compound, space group, case, lab value, theory, remark, result
C6H8N2O2, P21/c, -, -, optB86b-vdW, -, CBM effective mass 2.65 m_e
CaLaCo4P4, P4/mmm, "neutral B interstitial, 40-atom cell", -, DFT-PBEsol, -, DOS within ~0.4 eV of E_F 0.669 states/eV per atom; spin polarization near E_F 11.07 %; total spin magnetic moment of the cell 7.268 Bohr magnetons; highest spin moment of any atom 0.474 Bohr magnetons
NiPtZr2Ge2, "R3m, No. 160", -, -, DFT-r2SCAN, -, calculated lowest direct bandgap 1.385 eV
Ta2Bi2SrO9, "Aea2, No. 41", "Bi vacancy defect, in the growth that favours it most", -, r²SCAN with HSE06 band edges, "By its imaginary polar vibration the perfect crystal would distort at 0 K, and these numbers are for the undistorted form", formation energy in the +3 charge state with the Fermi level at the valence band maximum 1.16 eV; formation energy in the +2 charge state with the Fermi level at the valence band maximum 1.10 eV; formation energy in the +1 charge state with the Fermi level at the valence band maximum 2.08 eV; formation energy in the 0 charge state with the Fermi level at the valence band maximum 4.01 eV; formation energy in the -1 charge state with the Fermi level at the valence band maximum 5.88 eV; formation energy in the -3 charge state with the Fermi level at the valence band maximum 8.40 eV
OsK3Br2F6, "C2/m, No. 12", -, -, DFT-r2SCAN, -, energy above the ground-state hull 63 meV per atom; atomisation energy per atom 3.75 eV atom⁻¹; volumetric mass density 3.22 g/cc; formation energy per atom including spin-orbit coupling -2.205 eV atom⁻¹
La2CoSn, R3m, -, -, DFT (LDA), -, ⟨v_F⟩ 2.257 10⁵ m/s
SrPdP2, Cmcm, -, -, DFT-r2SCAN, -, wavelength at the reflectance minimum 400 nm; reflectance at the dip 29 %
AlYS3, "Pnma, No. 62", electrons in the conduction band, -, r²SCAN with spin–orbit coupling, -, Seebeck coefficient at 600 K and a carrier concentration of 1e+18 cm⁻³ -703 uV/K; Seebeck coefficient at 600 K and a carrier concentration of 1e+19 cm⁻³ -505 uV/K; Seebeck coefficient at 600 K and a carrier concentration of 1e+20 cm⁻³ -310 uV/K; Seebeck coefficient at 600 K and a carrier concentration of 1e+21 cm⁻³ -134 uV/K
AgCuO2, R-3m, -, -, r²SCAN+U, -, magnetization M 0.00 μB per atom
ordered LaPt2As0.5P1.5, "P-4m2, No. 115", -, -, DFT-r2SCAN, -, electric field gradient V_zz at La -2.47 ×10²¹ V/m²; asymmetry parameter of the electric field gradient at La 0.11; La quadrupolar coupling magnitude 12.3 MHz; highest zero-field quadrupole resonance frequency of the La nuclei 2.64 MHz; electric field gradient V_zz at As -7.07 ×10²¹ V/m²; asymmetry parameter of the electric field gradient at As 0.00
GaCd2CuS4, "Cm, No. 8", -, -, HSE06 with spin–orbit coupling, -, intrinsic carrier concentration at 600 K 6.3e+14 cm⁻³; intrinsic carrier concentration at 900 K 4.9e+16 cm⁻³
In4Au4Sr3, "Immm, No. 71", -, -, DFT-r2SCAN, -, nearest-neighbour Au–In distance 2.83 Å; nearest-neighbour Sr–Au distance 3.33 Å
Pd9Ge2Bi, "P4/mmm, No. 123", -, -, DFT-r2SCAN, -, G 47.5 GPa; modulus of elasticity in tension 130 GPa; negative ratio of transverse to axial strain 0.37; volumetric mass density 11.6 g/cc; bulk modulus under hydrostatic loading 162 GPa; elastic anisotropy index Aᵁ 0.27
cubic Laves phase Mo2Hf, -, -, -, DFT-PBEsol, -, magnetization M 0.00 μB per atom
Ca2Co2Cl, P63/mmc, -, -, DFT-r2SCAN, the magnetic order is undecided, maximum local moment m_max 1.58 Bohr magnetons; saturation magnetisation μ_0M_s 0.00 T; modulus of the electron spin polarization P(E_F) 0.00 %; ferromagnetic stabilization energy relative to the lowest competing magnetic order 0.0 meV per magnetic atom
γ-AlCe3, -, -, -, DFT-r2SCAN, -, L* value 83; CIE a* 0.00; CIELAB b* 1; C*_ab 1
GaLaO3, "I4/mcm, No. 140", -, -, r²SCAN with spin–orbit coupling, -, valence-band spin-splitting energy 0.00 meV; linear spin-splitting coefficient for holes 0.00 eV Å; spin splitting of the conduction band 0.00 meV; conduction-band spin-splitting coefficient α 0.00 eV Å
tetragonal AlInAs2(100) [zincblende (110)]/tetragonal AlInP2(100) [zincblende (110)] heterointerface, -, -, -, DFT-HSE06, not checked against measurements, valence band lineup (AlInAs2 measured from AlInP2) 0.56 eV; conduction band lineup (AlInAs2 measured from AlInP2) -0.22 eV
double perovskite TaInBa2O6, -, "N replacing O, in the growth that favours it most", -, r²SCAN with HSE06 band edges, -, formation energy in the +2 charge state with the Fermi level at the valence band maximum -0.13 eV; formation energy in the +1 charge state with the Fermi level at the valence band maximum 1.16 eV; formation energy in the 0 charge state with the Fermi level at the valence band maximum 2.62 eV; formation energy in the -1 charge state with the Fermi level at the valence band maximum 4.57 eV
ordered CdTe0.75Se0.25, "R3m, No. 160", -, -, HSE06 with spin–orbit coupling, -, undoped electrical conductivity over relaxation time at 600 K 0.00036 ×10¹⁸ per Ω m s; undoped electrical conductivity over relaxation time at 900 K 0.012 ×10¹⁸ per Ω m s
Be13Dy, "Fm-3c, No. 226", -, -, DFT-r2SCAN, -, intensity reflection coefficient at 450 nm 43 %; intensity reflection coefficient at 550 nm 48 %; intensity reflection coefficient at 633 nm 48 %; intensity reflection coefficient at 650 nm 48 %
BN, "F-43m, No. 216", -, "linear thermal expansion coefficient 1.2 10⁻⁶/K (zinc blende, 300 K)", "r²SCAN, quasi-harmonic to first order", -, "r2SCAN-calculated average linear thermal expansivity at T = 300 K 1.8 ppm/°C; average linear thermal expansion coefficient from 300 to 1000 K calculated with r2SCAN 4.2 ppm/°C; r2SCAN Grüneisen parameter γ at 300 K 0.91; α_V B_T (300 K, r²SCAN) 2.04 MPa/K"
B1 HoAs(100)/cubic ScN(100), -, -, -, r²SCAN+rVV10 with HSE06 band edges, this method failed a lab check: a barrier's change between two metals on one substrate; 4f levels left out, n-SBH 0.177 eV; p-SBH 0.746 eV
Sn3AuPd5, "P6_3/mcm, No. 193", -, -, DFT-r2SCAN, -, D(E_F) 0.28 per eV per atom